Computed values

AgSc$_2$AsTe$_2$ (R$\bar{3}$m) was studied in r²SCAN+rVV10, where its bulk modulus B equals 69 GPa.

PdPt$_4$Zn$_5$ (P4/mmm) was studied in DFT (r2SCAN), where its bulk modulus B equals 190 GPa.

Within DFT (r2SCAN), Rh$_2$VSi (Cmcm) is found to have a bulk modulus B of 224 GPa.

Within DFT (LDA), AgIn$_2$PSe$_2$ (I$\bar{4}$m2) is found to have a bulk modulus B of 65 GPa.

Within DFT (r2SCAN), AuSn (P2$_1$/m) is found to have a bulk modulus B of 80 GPa.

Hf$_3$SiO$_8$ (Immm) was studied in DFT-PBEsol, where its bulk modulus B equals 233 GPa.

Within DFT (r2SCAN), Cu$_2$PSe$_3$ (Imm2) is found to have a bulk modulus B of 65 GPa.

DyZnGa (P6$_3$/mmc) was studied in DFT (r2SCAN), where its bulk modulus B equals 82 GPa.

Within DFT (r2SCAN), Mn$_3$Sn$_2$S$_2$ (R$\bar{3}$m) is found to have a bulk modulus B of 46 GPa.

HfVCAs (P6$_3$mc) was studied in DFT (r2SCAN), where its bulk modulus B equals 191 GPa.

VCuZn$_2$ (P4/mmm) was studied in DFT (r2SCAN), where its bulk modulus B equals 125 GPa.

MnSnSb (Fmmm) was studied in DFT (r2SCAN), where its bulk modulus B equals 59 GPa.

Cs$_2$SiTe$_2$S (C2/m) was studied in r²SCAN+rVV10, where its bulk modulus B equals 12 GPa.

Within r²SCAN+U, BaCuCo$_2$F$_8$ (P$\bar{1}$) is found to have a bulk modulus B of 42 GPa.

Ba$_3$Pd$_2$Cu$_2$ (C2/m) was studied in DFT (r2SCAN), where its bulk modulus B equals 34 GPa.

Within DFT (r2SCAN), ScMg$_2$In (Cmcm) is found to have a bulk modulus B of 56 GPa.

Sr2In3Al (Cm) was studied in DFT (r2SCAN), where its bulk modulus B equals 42 GPa.

Within r²SCAN+rVV10, Ag$_2$HgSiTeS$_3$ (Cm) is found to have a bulk modulus B of 50 GPa.

Within DFT (r2SCAN), Sr$_2$CuAgP$_2$ (P$\bar{6}$m2) is found to have a bulk modulus B of 66 GPa.

Within DFT (r2SCAN), AgAl$_5$ (P$\bar{3}$m1) is found to have a bulk modulus B of 96 GPa.

Within PET-OMAD-S (machine-learned potential), TiV$_2$MoN$_2$ (Imm2) is found to have a bulk modulus B of 170 GPa.

Within r²SCAN+rVV10, C$_6$H$_4$CaN$_2$O$_5$ (P2$_1$/c) is found to have a bulk modulus B of 30 GPa.

Mn$_6$Fe$_7$ (C2/m) was studied in DFT (r2SCAN), where its bulk modulus B equals 106 GPa.

Within DFT (r2SCAN), BaNiSn$_2$ (Cmcm) is found to have a bulk modulus B of 58 GPa.